| Crystal | Case | Functional | Remark | Result |
|---|---|---|---|---|
| amorphous HfAl2O5 | interstitial Co, mean over sites | hybrid DFT (HSE06) | this method missed its lab check; a learned potential made the glass | vertical level position in the gap measured from E_V, charge change +4 to +3 1.09 eV; unrelaxed charge transition level, energy below E_CBM, +4 → +3 in the +4 geometry 4.69 eV; vertical level position in the gap measured from E_V, charge change +3 to +2 2.50 eV; unrelaxed charge transition level, energy below E_CBM, +3 → +2 in the +3 geometry 3.23 eV; vertical level position in the gap measured from E_V, charge change +2 to +1 4.88 eV; unrelaxed charge transition level, energy below E_CBM, +2 → +1 in the +2 geometry 0.85 eV |
| a-O0.6667Sn0.3333 | F interstitial, site-averaged | hybrid DFT (HSE06) | this method missed its lab check; a learned potential made the glass; often inside a band | vertical level position in the gap measured from E_V, charge change 0 to -1 3.00 eV; unrelaxed charge transition level, energy below E_CBM, 0 → -1 in the 0 geometry -0.71 eV |
| amorphous TiO2 | Eu on Ti's site, mean over sites | hybrid DFT (HSE06) | this method missed its lab check; a learned potential made the glass | vertical level position in the gap measured from E_V, charge change 0 to -1 2.73 eV; unrelaxed charge transition level, energy below E_CBM, 0 → -1 in the 0 geometry 1.51 eV; vertical level position in the gap measured from E_V, charge change -2 to -1 2.87 eV; unrelaxed charge transition level, energy below E_CBM, -2 → -1 in the -2 geometry 1.37 eV |
| a-O0.6Ga0.4 | P-on-O substitution, site-averaged | hybrid DFT (HSE06) | this method missed its lab check; a learned potential made the glass | vertical level position in the gap measured from E_V, charge change 0 to +1 0.51 eV; unrelaxed charge transition level, energy below E_CBM, 0 → +1 in the 0 geometry 3.24 eV; vertical level position in the gap measured from E_V, charge change -1 to 0 1.17 eV; unrelaxed charge transition level, energy below E_CBM, -1 → 0 in the -1 geometry 2.58 eV |
| a-O0.7143Nb0.2857 | O vacancy defect, site-averaged | hybrid DFT (HSE06) | this method missed its lab check; a learned potential made the glass; only 2 of 6 sites gave a value | vertical level position in the gap measured from E_V, charge change 0 to +1 2.35 eV; unrelaxed charge transition level, energy below E_CBM, 0 → +1 in the 0 geometry 1.97 eV |
| a-O0.6Al0.4 | Ga-on-Al substitution, site-averaged | hybrid DFT (HSE06) | this method missed its lab check; a learned potential made the glass | vertical level position in the gap measured from E_V, charge change +1 to 0 2.39 eV; unrelaxed charge transition level, energy below E_CBM, +1 → 0 in the +1 geometry 3.16 eV; vertical level position in the gap measured from E_V, charge change -1 to 0 3.17 eV; unrelaxed charge transition level, energy below E_CBM, -1 → 0 in the -1 geometry 2.29 eV; vertical level position in the gap measured from E_V, charge change -2 to -1 2.29 eV; unrelaxed charge transition level, energy below E_CBM, -2 → -1 in the -2 geometry 3.17 eV |
| a-O0.6Y0.4 | C interstitial, site-averaged | hybrid DFT (HSE06) | this method missed its lab check; a learned potential made the glass; often inside a band | vertical level position in the gap measured from E_V, charge change +2 to +3 -0.37 eV; unrelaxed charge transition level, energy below E_CBM, +2 → +3 in the +2 geometry 5.53 eV; vertical level position in the gap measured from E_V, charge change +1 to 0 5.21 eV; unrelaxed charge transition level, energy below E_CBM, +1 → 0 in the +1 geometry -0.09 eV |
| a-N-Si (42.9 at.% Si, balance N) | Au interstitial, site-averaged | hybrid DFT (HSE06) | this method missed its lab check in oxides; a learned potential made the glass | vertical level position in the gap measured from E_V, charge change +2 to +1 0.93 eV; unrelaxed charge transition level, energy below E_CBM, +2 → +1 in the +2 geometry 3.23 eV; vertical level position in the gap measured from E_V, charge change 0 to +1 0.78 eV; unrelaxed charge transition level, energy below E_CBM, 0 → +1 in the 0 geometry 3.38 eV |
| a-O0.5714Al0.2857Mg0.1429 | Ag interstitial, site-averaged | hybrid DFT (HSE06) | this method missed its lab check; a learned potential made the glass | vertical level position in the gap measured from E_V, charge change +2 to +1 2.05 eV; unrelaxed charge transition level, energy below E_CBM, +2 → +1 in the +2 geometry 3.13 eV; vertical level position in the gap measured from E_V, charge change 0 to +1 2.63 eV; unrelaxed charge transition level, energy below E_CBM, 0 → +1 in the 0 geometry 2.55 eV |
| a-O0.7143Ta0.2857 | Sc-on-Ta substitution, site-averaged | hybrid DFT (HSE06) | this method missed its lab check; a learned potential made the glass; only 1 of 6 sites gave a value | vertical level position in the gap measured from E_V, charge change -2 to -1 0.10 eV; unrelaxed charge transition level, energy below E_CBM, -2 → -1 in the -2 geometry 4.75 eV |
| amorphous Zr2Al2O7 | P on Al's site, mean over sites | hybrid DFT (HSE06) | this method missed its lab check; a learned potential made the glass; only 3 of 6 sites gave a value | vertical level position in the gap measured from E_V, charge change +1 to +2 0.87 eV; unrelaxed charge transition level, energy below E_CBM, +1 → +2 in the +1 geometry 4.20 eV; vertical level position in the gap measured from E_V, charge change +1 to 0 4.65 eV; unrelaxed charge transition level, energy below E_CBM, +1 → 0 in the +1 geometry 0.42 eV |
| a-O0.6667Hf0.3333 | C interstitial, site-averaged | hybrid DFT (HSE06) | this method missed its lab check; a learned potential made the glass; often inside a band | vertical level position in the gap measured from E_V, charge change +2 to +3 -0.06 eV; unrelaxed charge transition level, energy below E_CBM, +2 → +3 in the +2 geometry 5.65 eV |
| a-Al0.4286O0.4286N0.1429 | Si-on-Al substitution, site-averaged | hybrid DFT (HSE06) | this method missed its lab check in oxides; a learned potential made the glass | vertical level position in the gap measured from E_V, charge change 0 to +1 2.04 eV; unrelaxed charge transition level, energy below E_CBM, 0 → +1 in the 0 geometry 2.46 eV; vertical level position in the gap measured from E_V, charge change -1 to 0 1.19 eV; unrelaxed charge transition level, energy below E_CBM, -1 → 0 in the -1 geometry 3.38 eV |
| a-O0.6Sr0.2Ti0.2 | O vacancy defect, site-averaged | hybrid DFT (HSE06) | this method missed its lab check; a learned potential made the glass | vertical level position in the gap measured from E_V, charge change +1 to +2 2.34 eV; unrelaxed charge transition level, energy below E_CBM, +1 → +2 in the +1 geometry 2.47 eV |
| a-O0.6La0.4 | Zr-on-La substitution, site-averaged | hybrid DFT (HSE06) | this method missed its lab check; a learned potential made the glass; only 2 of 5 sites gave a value | vertical level position in the gap measured from E_V, charge change 0 to +1 3.08 eV; unrelaxed charge transition level, energy below E_CBM, 0 → +1 in the 0 geometry 1.74 eV |
| a-O0.6667Hf0.1667Si0.1667 | C interstitial, site-averaged | hybrid DFT (HSE06) | this method missed its lab check; a learned potential made the glass; only 1 of 6 sites gave a value | vertical level position in the gap measured from E_V, charge change +2 to +3 -0.48 eV; unrelaxed charge transition level, energy below E_CBM, +2 → +3 in the +2 geometry 6.42 eV |
| a-O0.6667Si0.3333 | Li interstitial, site-averaged | hybrid DFT (HSE06) | this method missed its lab check; a learned potential made the glass; HSE06 spreads holes too much in silica | vertical level position in the gap measured from E_V, charge change 0 to +1 3.63 eV; unrelaxed charge transition level, energy below E_CBM, 0 → +1 in the 0 geometry 3.86 eV |
| a-O0.4545Si0.3636N0.1818 | F-on-N substitution, site-averaged | hybrid DFT (HSE06) | this method missed its lab check in oxides; a learned potential made the glass; HSE06 spreads holes too much in silica; only 2 of 6 sites gave a value | vertical level position in the gap measured from E_V, charge change +1 to +2 -0.22 eV; unrelaxed charge transition level, energy below E_CBM, +1 → +2 in the +1 geometry 5.56 eV; vertical level position in the gap measured from E_V, charge change +1 to 0 4.12 eV; unrelaxed charge transition level, energy below E_CBM, +1 → 0 in the +1 geometry 1.22 eV |
| a-Si0.4N0.4O0.2 | Ge-on-Si substitution, site-averaged | hybrid DFT (HSE06) | this method missed its lab check in oxides; a learned potential made the glass; only 2 of 6 sites gave a value | vertical level position in the gap measured from E_V, charge change -2 to -1 1.84 eV; unrelaxed charge transition level, energy below E_CBM, -2 → -1 in the -2 geometry 2.86 eV |